DFT-PBE predicts that ordered Mg2Si0.25Ge0.75 [Pm-3m] has a unit cell volume (12 atoms) of 262.0 Å³.
DFT-r2SCAN predicts that Ba2CaH6 [Fm-3m] has a unit cell volume of 613.1 Å³, a number of formula units Z of 4 and a volume per atom of 17.03 Å³.
DFT-PBEsol gives H4K3Na [Pm-3m] a unit cell volume of 159.7 Å³ and a number of formula units Z of 1.
DFT-PBEsol predicts that Co3GeY3 [Cmcm] has a unit cell volume of 500.5 Å³, a number of formula units Z of 4 and a volume per atom of 17.87 Å³.
DFT-PBEsol gives scandium niobate (ScNbO4) [P-4m2] a unit cell volume of 62.43 Å³ and a number of atoms in the cell of 6.
PET-OMat-S (machine-learned potential) gives Ba2FeSnO6 [Cmmm] (remark: doubtful) a unit cell volume of 558.9 Å³, a number of atoms in the cell of 40 and a volume per atom of 13.97 Å³.
SevenNet-0+D3(BJ) (machine-learned potential) predicts that zinc metagermanate ilmenite has a unit cell volume (hexagonal axes) of 304.0 Å³ and a number of formula units Z of 6.
DFT-HSE06 predicts that Al2SSi [I-42d] has a unit cell volume of 345.2 Å³ and a number of formula units Z of 4.
DFT-HSE06 predicts that Cu2GaInTe4 [I-4] has a unit cell volume of 465.7 Å³ and a number of atoms in the cell of 16.
rVV10 gives Hf3Se5Te [P31m] a unit cell volume (Z = 1) of 242.6 Å³.
rVV10 predicts that BiC4O6Sb [Cm] has a unit cell volume of 330.1 Å³ and a number of atoms in the cell of 24.
r2SCAN+rVV10 gives IrScTe [F-43m] a unit cell volume of 247.8 Å³ and a number of formula units Z of 4.